Calculated properties

HfMoAl$_{6}$ in P4/mmm | r²SCAN | magnetic moment: 0.00 μB per formula unit
CaSiH in R-3m | r²SCAN | magnetic moment: 0.00 μB/formula unit
NbSe$_{2}$Br$_{2}$ in P$\bar{1}$ | vdW-DF-cx | magnetic moment: 0.00 μB/formula unit
Al$_{4}$Ge in R$\bar{3}$m | r²SCAN | total magnetization per formula unit: 0.00 Bohr magnetons
Ru$_{3}$Cu$_{2}$Co$_{7}$ in P3m1 | r²SCAN (remark: another spin order may be lower) | total spin moment: 12.16 μB per formula unit
Sr2Mn2O5 in Pbam | HSE | total magnetic moment: 0.00 μB/formula unit
MnFeB in C2/m | r²SCAN | net magnetic moment: 0.00 μB per formula unit
InAl$_{3}$P$_{4}$ in P$\bar{4}$3m | HSE | total magnetic moment: 0.00 μB per formula unit
RbCu(SO$_{4}$)$_{2}$ in P321 | r²SCAN (remark: the magnetic order is undecided) | total spin moment: 2.00 μB/formula unit
Fe2AlO4 spinel in Fd-3m | MS2 | total magnetic moment: 9.00 μB per formula unit
UTi2O6 in C2/m | r²SCAN | magnetic moment per formula unit: 2.00 μB
Ni$_{3}$Zn$_{2}$Al in P$\bar{3}$m1 | r²SCAN | magnetic moment: 0.00 μB/formula unit